bismuth metasilicate (Bi2SiO5) in Cmc21 by r²SCAN, harmonic, at constant volume → C_v (r2SCAN, harmonic, T = 298 K) 150.4 J/(mol K)
Be3 Ni1 in Pm-3m, element: Ni by r²SCAN, harmonic, at constant volume → C_v (r2SCAN, harmonic, T = 298 K) 71.6 J/(mol K)
Al4 Ir3 Os1 in Im-3m by r²SCAN, harmonic, at constant volume → C_v (r2SCAN, harmonic, T = 298 K) 176.0 J/(mol K)
Ag1 Pd14 Sb1 in I4/mmm by r²SCAN, harmonic, at constant volume → C_v (r2SCAN, harmonic, T = 298 K) 384 J/(mol K)
Ag1 Te2 Tm1 in P3m1, element: Te by r²SCAN+rVV10, harmonic, at constant volume → C_v (r2SCAN, harmonic, T = 298 K) 97.6 J/(mol K)
molybdenum(VI) oxide (MoO3) in I23 by r²SCAN, harmonic, at constant volume → C_v (r2SCAN, harmonic, T = 298 K) 72.0 J/(mol K); vs measured: MoO3 (orthorhombic, Pnma): heat capacity = 75 J/(mol K) (298 K)
Be1 Hg1 Te2 in I-42d by r²SCAN+rVV10, harmonic, at constant volume → C_v (r2SCAN, harmonic, T = 298 K) 90.8 J/(mol K)
Sn3SiO8 in Immm, element: Si by r²SCAN, harmonic, at constant volume → C_v (r2SCAN, harmonic, T = 298 K) 211 J/(mol K)
K1 Mn3 in P63/mmc by r²SCAN, harmonic, at constant volume → C_v (r2SCAN, harmonic, T = 298 K) 96.8 J/(mol K)
Al12 Th1 in I4/mmm by r²SCAN, harmonic, at constant volume → C_v (r2SCAN, harmonic, T = 298 K) 292 J/(mol K)
Sc4 Se1 Si3 in Cmcm by r²SCAN, harmonic, at constant volume → C_v (r2SCAN, harmonic, T = 298 K) 177.6 J/(mol K)
Ra2 S4 Zr1 in I4/mmm by r²SCAN+rVV10, harmonic, at constant volume → C_v (r2SCAN, harmonic, T = 298 K) 163.8 J/(mol K)
V5P2N in Pbam, element: V by r²SCAN, harmonic, at constant volume → C_v (r2SCAN, harmonic, T = 298 K) 162.4 J/(mol K)
Ba1 Cu1 Sc1 Te3 in Cmcm by r²SCAN, harmonic, at constant volume → C_v (r2SCAN, harmonic, T = 298 K) 145.8 J/(mol K)
Fe7 Hf2 in C2/m by r²SCAN, harmonic, at constant volume → C_v (r2SCAN, harmonic, T = 298 K) 207.0 J/(mol K)
Ba4 O10 Zr3 in I4/mmm by r²SCAN, harmonic, at constant volume → C_v (r2SCAN, harmonic, T = 298 K) 359 J/(mol K)
Cu2 Ge1 Mg1 in Cmcm by r²SCAN, harmonic, at constant volume → C_v (r2SCAN, harmonic, T = 298 K) 94.0 J/(mol K)
SrWSiN4 in P63 by r²SCAN, harmonic, at constant volume → C_v (r2SCAN, harmonic, T = 298 K) 119.7 J/(mol K)
ScTe2 in P-3m1 by r²SCAN+rVV10, harmonic, at constant volume → C_v (r2SCAN, harmonic, T = 298 K) 72.0 J/(mol K)
O10 Rb1 V4 in C2/m by r²SCAN, harmonic, at constant volume → C_v (r2SCAN, harmonic, T = 298 K) 280 J/(mol K)
Ti4Cd2N in Fd-3m by r²SCAN+rVV10, harmonic, at constant volume → C_v (r2SCAN, harmonic, T = 298 K) 156.1 J/(mol K)
Mg1 N2 W1 in P63/mmc by r²SCAN+rVV10, harmonic, at constant volume → C_v (r2SCAN, harmonic, T = 298 K) 67.6 J/(mol K)
NiRu3Al4 in Pmmm by r²SCAN, harmonic, at constant volume → C_v (r2SCAN, harmonic, T = 298 K) 175.2 J/(mol K)
rock-salt ScSe in Fm-3m by r²SCAN, harmonic, at constant volume → C_v (r2SCAN, harmonic, T = 298 K) 47.4 J/(mol K)
In1 O4 Pa1 in C2/c by r²SCAN, harmonic, at constant volume → C_v (r2SCAN, harmonic, T = 298 K) 120.6 J/(mol K)
Mo4 N7 V2 in P63mc by r²SCAN, harmonic, at constant volume → C_v (r2SCAN, harmonic, T = 298 K) 224 J/(mol K)
Al2 Cs2 O1 Se3 in P-1 by r²SCAN, harmonic, at constant volume → C_v (r2SCAN, harmonic, T = 298 K) 176.8 J/(mol K)
Ag1 Cu1 Ga2 O4 in P-6m2 by r²SCAN, harmonic, at constant volume → C_v (r2SCAN, harmonic, T = 298 K) 156.0 J/(mol K)
Bi15 O64 Sc1 V16 in I-4m2 by r²SCAN, harmonic, at constant volume → C_v (r2SCAN, harmonic, T = 298 K) 1843 J/(mol K)
Bi2 Sn1 Zn1 in I-42d by r²SCAN, harmonic, at constant volume → C_v (r2SCAN, harmonic, T = 298 K) 97.2 J/(mol K)
MgZn2Se3 in Cc by r²SCAN, harmonic, at constant volume → C_v (r2SCAN, harmonic, T = 298 K) 140.4 J/(mol K)
Au1 In2 Pd1 in P-3m1 by r²SCAN, harmonic, at constant volume → C_v (r2SCAN, harmonic, T = 298 K) 97.2 J/(mol K)